Calculated properties

formula & symmetry & theory & result \\
\hline
tetragonal FeCrTeO6 & #113 & r²SCAN+U & cell volume 191.2 Å³; number of formula units Z 2 \\
monoclinic ordered AgAlS0.5Te1.5 & #5 & DFT-LDA & cell volume (16 atoms) 428.3 Å³; volume per atom 26.77 Å³ \\
orthorhombic Cu2CdGeTe2Se2 & #42 & PET-MAD-S 1.6 (machine-learned potential) & cell volume (Z = 4) 827.2 Å³ \\
Mg2ZrN2 & P-3m1 & HISS & cell volume 67.78 Å³; number of atoms in the cell 5; volume per atom 13.56 Å³ \\